Computed values

r²SCAN + SOC gives CB electrons in anti-PbCl2-type cesium sulfide a S at carrier concentration 1e+18 cm⁻³ and T = 300 K of -367 uV/K, a S at carrier concentration 1e+19 cm⁻³ and T = 300 K of -186 uV/K, a S at carrier concentration 1e+20 cm⁻³ and T = 300 K of -84 uV/K and a S at carrier concentration 1e+21 cm⁻³ and T = 300 K of -23 uV/K.
HSE06 + SOC gives free holes in CaSb₂O₄ [No. 12] a S at carrier concentration 1e+18 cm⁻³ and T = 300 K of 566 uV/K, a S at carrier concentration 1e+19 cm⁻³ and T = 300 K of 368 uV/K, a S at carrier concentration 1e+20 cm⁻³ and T = 300 K of 175 uV/K and a S at carrier concentration 1e+21 cm⁻³ and T = 300 K of 46 uV/K.
HSE06 + SOC predicts that CB electrons in BaCuTeF [No. 129] has a S at carrier concentration 1e+18 cm⁻³ and T = 300 K of -378 uV/K, a S at carrier concentration 1e+19 cm⁻³ and T = 300 K of -190 uV/K and a S at carrier concentration 1e+20 cm⁻³ and T = 300 K of -57 uV/K.
r²SCAN + SOC gives holes in In3AlSb4 [P-43m] (remark: The undoped crystal's own electrons and holes change the coefficient by 10 μV/K or more up to 10¹⁸ per cm³ at 600 K and up to 10¹⁹ at 900 K, and the second set's often at heavier doping and lower temperature too. Those values, of which some even have their sign reversed, hang on the gap, and on giving electrons and holes the same relaxation time. r2SCAN usually makes a gap too narrow. HSE06 gives these bands a gap of 0.60 eV) a S at carrier concentration 1e+18 cm⁻³ and T = 300 K of 421 uV/K, a S at carrier concentration 1e+19 cm⁻³ and T = 300 K of 230 uV/K, a S at carrier concentration 1e+20 cm⁻³ and T = 300 K of 82 uV/K and a S at carrier concentration 1e+21 cm⁻³ and T = 300 K of 29 uV/K.
r²SCAN + SOC predicts that free holes in alpha-NaFeO2-type KBiSe₂ (remark: The undoped crystal's own electrons and holes change the coefficient by 10 μV/K or more up to 10¹⁹ per cm³ at 900 K, and the second set's often at heavier doping and lower temperature too. Those values, of which some even have their sign reversed, hang on the gap, and on giving electrons and holes the same relaxation time. r2SCAN usually makes a gap too narrow. HSE06 gives these bands a gap of 1.17 eV) has a S at carrier concentration 1e+18 cm⁻³ and T = 300 K of 762 uV/K, a S at carrier concentration 1e+19 cm⁻³ and T = 300 K of 564 uV/K, a S at carrier concentration 1e+20 cm⁻³ and T = 300 K of 365 uV/K and a S at carrier concentration 1e+21 cm⁻³ and T = 300 K of 169 uV/K.
r²SCAN + SOC predicts that free holes in NaCl-type rubidium iodide has a S at carrier concentration 1e+18 cm⁻³ and T = 300 K of 627 uV/K, a S at carrier concentration 1e+19 cm⁻³ and T = 300 K of 429 uV/K, a S at carrier concentration 1e+20 cm⁻³ and T = 300 K of 238 uV/K and a S at carrier concentration 1e+21 cm⁻³ and T = 300 K of 88 uV/K.
r²SCAN + SOC predicts that CB electrons in ordered SiSe₀.₅S₁.₅ [No. 8] has a S at carrier concentration 1e+18 cm⁻³ and T = 300 K of -538 uV/K, a S at carrier concentration 1e+19 cm⁻³ and T = 300 K of -340 uV/K, a S at carrier concentration 1e+20 cm⁻³ and T = 300 K of -153 uV/K and a S at carrier concentration 1e+21 cm⁻³ and T = 300 K of -38 uV/K.
r²SCAN + SOC gives free holes in Zn₃In₂Te₆ [No. 146] (remark: The undoped crystal's own electrons and holes change the coefficient by 10 μV/K or more up to 10¹⁸ per cm³ at 900 K, and the second set's often at heavier doping and lower temperature too. Those values hang on the gap, and on giving electrons and holes the same relaxation time. r2SCAN usually makes a gap too narrow. HSE06 gives these bands a gap of 1.25 eV) a S at carrier concentration 1e+18 cm⁻³ and T = 300 K of 482 uV/K, a S at carrier concentration 1e+19 cm⁻³ and T = 300 K of 288 uV/K, a S at carrier concentration 1e+20 cm⁻³ and T = 300 K of 117 uV/K and a S at carrier concentration 1e+21 cm⁻³ and T = 300 K of 29 uV/K.
HSE06 + SOC predicts that CB electrons in BaNb₄O₁₁ [No. 182] has a S at carrier concentration 1e+18 cm⁻³ and T = 300 K of -635 uV/K, a S at carrier concentration 1e+19 cm⁻³ and T = 300 K of -438 uV/K, a S at carrier concentration 1e+20 cm⁻³ and T = 300 K of -253 uV/K and a S at carrier concentration 1e+21 cm⁻³ and T = 300 K of -117 uV/K.
HSE06 + SOC gives holes in Ag2CuAsO4 [P1] a S at carrier concentration 1e+18 cm⁻³ and T = 300 K of 677 uV/K, a S at carrier concentration 1e+19 cm⁻³ and T = 300 K of 479 uV/K, a S at carrier concentration 1e+20 cm⁻³ and T = 300 K of 285 uV/K and a S at carrier concentration 1e+21 cm⁻³ and T = 300 K of 115 uV/K.
r²SCAN + SOC gives electrons in Mg5TeSe4 [I-4m2] a S at carrier concentration 1e+18 cm⁻³ and T = 300 K of -306 uV/K, a S at carrier concentration 1e+19 cm⁻³ and T = 300 K of -130 uV/K and a S at carrier concentration 1e+20 cm⁻³ and T = 300 K of -33 uV/K.
HSE06 + SOC gives CB electrons in hexagonal gallium(II) sulfide a S at carrier concentration 1e+18 cm⁻³ and T = 300 K of -544 uV/K, a S at carrier concentration 1e+19 cm⁻³ and T = 300 K of -347 uV/K, a S at carrier concentration 1e+20 cm⁻³ and T = 300 K of -161 uV/K and a S at carrier concentration 1e+21 cm⁻³ and T = 300 K of -42 uV/K.
r²SCAN + SOC gives CB electrons in Sr₃In₂O₆ [No. 139] a S at carrier concentration 1e+18 cm⁻³ and T = 300 K of -364 uV/K, a S at carrier concentration 1e+19 cm⁻³ and T = 300 K of -179 uV/K and a S at carrier concentration 1e+20 cm⁻³ and T = 300 K of -57 uV/K.
HSE06 + SOC predicts that electrons in C5H7O2Tl [Iba2] has a S at carrier concentration 1e+18 cm⁻³ and T = 300 K of -580 uV/K, a S at carrier concentration 1e+19 cm⁻³ and T = 300 K of -382 uV/K, a S at carrier concentration 1e+20 cm⁻³ and T = 300 K of -187 uV/K and a S at carrier concentration 1e+21 cm⁻³ and T = 300 K of -69 uV/K.
r²SCAN + SOC gives CB electrons in Sr₄OF₆ [No. 137] a S at carrier concentration 1e+18 cm⁻³ and T = 300 K of -418 uV/K, a S at carrier concentration 1e+19 cm⁻³ and T = 300 K of -226 uV/K and a S at carrier concentration 1e+20 cm⁻³ and T = 300 K of -75 uV/K.
r²SCAN + SOC predicts that CB electrons in HfTi₂Ni₂Pd₂As₄ [No. 6] (remark: The undoped crystal's own electrons and holes change the coefficient by 10 μV/K or more up to 10²¹ per cm³ at 300 K, up to 10²¹ at 600 K and up to 10²¹ at 900 K, and the second set's often at heavier doping and lower temperature too. Those values, of which some even have their sign reversed, hang on the overlap, and on giving electrons and holes the same relaxation time. r2SCAN can close a real gap. HSE06 gives these bands no gap) has a S at carrier concentration 1e+18 cm⁻³ and T = 300 K of -6 uV/K, a S at carrier concentration 1e+19 cm⁻³ and T = 300 K of -8 uV/K, a S at carrier concentration 1e+20 cm⁻³ and T = 300 K of -24 uV/K and a S at carrier concentration 1e+21 cm⁻³ and T = 300 K of -68 uV/K.
HSE06 + SOC predicts that free holes in ordered Ba₁.₅Sr₀.₅Ge [No. 72] has a S at carrier concentration 1e+18 cm⁻³ and T = 300 K of 389 uV/K, a S at carrier concentration 1e+19 cm⁻³ and T = 300 K of 219 uV/K, a S at carrier concentration 1e+20 cm⁻³ and T = 300 K of 106 uV/K and a S at carrier concentration 1e+21 cm⁻³ and T = 300 K of 23 uV/K.
r²SCAN + SOC gives CB electrons in Ba₆ZrO₈ [No. 225] a S at carrier concentration 1e+18 cm⁻³ and T = 300 K of -453 uV/K, a S at carrier concentration 1e+19 cm⁻³ and T = 300 K of -260 uV/K, a S at carrier concentration 1e+20 cm⁻³ and T = 300 K of -113 uV/K and a S at carrier concentration 1e+21 cm⁻³ and T = 300 K of -57 uV/K.
r²SCAN + SOC predicts that free holes in cadmium chromate [No. 63] has a S at carrier concentration 1e+18 cm⁻³ and T = 300 K of 546 uV/K, a S at carrier concentration 1e+19 cm⁻³ and T = 300 K of 350 uV/K, a S at carrier concentration 1e+20 cm⁻³ and T = 300 K of 170 uV/K and a S at carrier concentration 1e+21 cm⁻³ and T = 300 K of 84 uV/K.
HSE06 + SOC predicts that free holes in Cu(NH₃)₂Br [No. 15] has a S at carrier concentration 1e+18 cm⁻³ and T = 300 K of 605 uV/K, a S at carrier concentration 1e+19 cm⁻³ and T = 300 K of 406 uV/K, a S at carrier concentration 1e+20 cm⁻³ and T = 300 K of 210 uV/K and a S at carrier concentration 1e+21 cm⁻³ and T = 300 K of 53 uV/K.
r²SCAN + SOC gives CB electrons in ordered Hf₀.₇₅Zr₀.₂₅S₂ [No. 166] (remark: The undoped crystal's own electrons and holes change the coefficient by 10 μV/K or more up to 10¹⁸ per cm³ at 900 K, and the second set's often at heavier doping and lower temperature too. Those values hang on the gap, and on giving electrons and holes the same relaxation time. r2SCAN usually makes a gap too narrow. HSE06 gives these bands a gap of 1.69 eV) a S at carrier concentration 1e+18 cm⁻³ and T = 300 K of -536 uV/K, a S at carrier concentration 1e+19 cm⁻³ and T = 300 K of -340 uV/K, a S at carrier concentration 1e+20 cm⁻³ and T = 300 K of -164 uV/K and a S at carrier concentration 1e+21 cm⁻³ and T = 300 K of -49 uV/K.
r²SCAN + SOC predicts that electrons in BaCuSb [P63/mmc] (remark: The undoped crystal's own electrons and holes change the coefficient by 10 μV/K or more up to 10²⁰ per cm³ at 300 K, up to 10²⁰ at 600 K and up to 10²¹ at 900 K, and the second set's often at heavier doping and lower temperature too. Those values, of which some even have their sign reversed, hang on the overlap, and on giving electrons and holes the same relaxation time. r2SCAN can close a real gap. HSE06 gives these bands no gap) has a S at carrier concentration 1e+18 cm⁻³ and T = 300 K of -16 uV/K, a S at carrier concentration 1e+19 cm⁻³ and T = 300 K of -19 uV/K, a S at carrier concentration 1e+20 cm⁻³ and T = 300 K of -38 uV/K and a S at carrier concentration 1e+21 cm⁻³ and T = 300 K of -44 uV/K.
HSE06 + SOC gives free holes in Sr₃WN₄ [No. 31] a S at carrier concentration 1e+18 cm⁻³ and T = 300 K of 604 uV/K, a S at carrier concentration 1e+19 cm⁻³ and T = 300 K of 407 uV/K, a S at carrier concentration 1e+20 cm⁻³ and T = 300 K of 219 uV/K and a S at carrier concentration 1e+21 cm⁻³ and T = 300 K of 103 uV/K.
r²SCAN + SOC predicts that electrons in InAlN2 [Pna21] has a S at carrier concentration 1e+18 cm⁻³ and T = 300 K of -299 uV/K, a S at carrier concentration 1e+19 cm⁻³ and T = 300 K of -125 uV/K and a S at carrier concentration 1e+20 cm⁻³ and T = 300 K of -34 uV/K.
HSE06 + SOC gives holes in rucklidgeite (PbBi2Te4) [R-3m] a S at carrier concentration 1e+18 cm⁻³ and T = 300 K of 141 uV/K, a S at carrier concentration 1e+19 cm⁻³ and T = 300 K of 280 uV/K and a S at carrier concentration 1e+20 cm⁻³ and T = 300 K of 121 uV/K.
r²SCAN + SOC gives free holes in Sr₂Cu₂ZnO₂Se₂ [No. 139] (remark: The undoped crystal's own electrons and holes change the coefficient by 10 μV/K or more up to 10¹⁸ per cm³ at 900 K, and the second set's often at heavier doping and lower temperature too. Those values hang on the gap, and on giving electrons and holes the same relaxation time. r2SCAN usually makes a gap too narrow. HSE06 gives these bands a gap of 1.86 eV) a S at carrier concentration 1e+18 cm⁻³ and T = 300 K of 577 uV/K, a S at carrier concentration 1e+19 cm⁻³ and T = 300 K of 381 uV/K, a S at carrier concentration 1e+20 cm⁻³ and T = 300 K of 203 uV/K and a S at carrier concentration 1e+21 cm⁻³ and T = 300 K of 78 uV/K.
r²SCAN + SOC gives electrons in SrMg2P2 [P-3m1] a S at carrier concentration 1e+18 cm⁻³ and T = 300 K of -534 uV/K, a S at carrier concentration 1e+19 cm⁻³ and T = 300 K of -337 uV/K, a S at carrier concentration 1e+20 cm⁻³ and T = 300 K of -154 uV/K and a S at carrier concentration 1e+21 cm⁻³ and T = 300 K of -38 uV/K.
HSE06 + SOC gives CB electrons in Ba₃In₂(PO₄)₄ [No. 14] a S at carrier concentration 1e+18 cm⁻³ and T = 300 K of -405 uV/K, a S at carrier concentration 1e+19 cm⁻³ and T = 300 K of -214 uV/K and a S at carrier concentration 1e+20 cm⁻³ and T = 300 K of -68 uV/K.
r²SCAN + SOC gives electrons in Pb6S5 [C2/m] (remark: The undoped crystal's own electrons and holes change the coefficient by 10 μV/K or more up to 10²¹ per cm³ at 300 K, up to 10²¹ at 600 K and up to 10²¹ at 900 K, and the second set's often at heavier doping and lower temperature too. Those values hang on the overlap, and on giving electrons and holes the same relaxation time. r2SCAN can close a real gap. HSE06 gives these bands no gap) a S at carrier concentration 1e+18 cm⁻³ and T = 300 K of -16 uV/K, a S at carrier concentration 1e+19 cm⁻³ and T = 300 K of -17 uV/K, a S at carrier concentration 1e+20 cm⁻³ and T = 300 K of -32 uV/K and a S at carrier concentration 1e+21 cm⁻³ and T = 300 K of -41 uV/K.
HSE06 + SOC gives CB electrons in SrYSi₄N₇ [No. 186] a S at carrier concentration 1e+18 cm⁻³ and T = 300 K of -398 uV/K, a S at carrier concentration 1e+19 cm⁻³ and T = 300 K of -209 uV/K, a S at carrier concentration 1e+20 cm⁻³ and T = 300 K of -89 uV/K and a S at carrier concentration 1e+21 cm⁻³ and T = 300 K of -32 uV/K.
r²SCAN + SOC predicts that CB electrons in Li₇Sn₂ [No. 65] (remark: The undoped crystal's own electrons and holes change the coefficient by 10 μV/K or more up to 10²¹ per cm³ at 300 K, up to 10²¹ at 600 K and up to 10²¹ at 900 K, and the second set's often at heavier doping and lower temperature too. Those values hang on the overlap, and on giving electrons and holes the same relaxation time. r2SCAN can close a real gap. HSE06 gives these bands no gap) has a S at carrier concentration 1e+18 cm⁻³ and T = 300 K of -7 uV/K, a S at carrier concentration 1e+19 cm⁻³ and T = 300 K of -7 uV/K, a S at carrier concentration 1e+20 cm⁻³ and T = 300 K of -7 uV/K and a S at carrier concentration 1e+21 cm⁻³ and T = 300 K of -5 uV/K.
HSE06 + SOC gives electrons in IrS2 [Pnma] a S at carrier concentration 1e+18 cm⁻³ and T = 300 K of -535 uV/K, a S at carrier concentration 1e+19 cm⁻³ and T = 300 K of -337 uV/K, a S at carrier concentration 1e+20 cm⁻³ and T = 300 K of -147 uV/K and a S at carrier concentration 1e+21 cm⁻³ and T = 300 K of -75 uV/K.